DFT results

compound; symmetry; method; result
Nb4Rh4Sn3Sb; P-43m; r2SCAN+rVV10; volume of the conventional unit cell (12 atoms) 232.8 Å³
PdAuSn; I4mm; AM05; "volume of the conventional unit cell 106.0 Å³; number of formula units Z 2"
NiFeOF3; P21; r2SCAN+rVV10; "volume of the conventional unit cell 130.3 Å³; number of formula units Z 2"
ScAlN2; C2/m; PET-MAD-S 1.6 (machine-learned potential); "volume of the conventional unit cell 184.9 Å³; number of formula units Z 4; volume per atom 11.56 Å³"
CuTaO3; No. 12; r2SCAN0; volume of the conventional unit cell (40 atoms) 547.6 Å³
Cs7Li5As28; No. 227; HSE; "volume of the conventional unit cell 13290 Å³; number of formula units Z 8"
RuCoNi; Pmm2; MACE-MPA-0 (machine-learned potential); "volume of the conventional unit cell (6 atoms) 72.87 Å³; volume per atom 12.15 Å³"
Cd4Zn2SSe5; P3m1; PET-OMat-S (machine-learned potential); "volume of the conventional unit cell 325.8 Å³; number of formula units Z 1"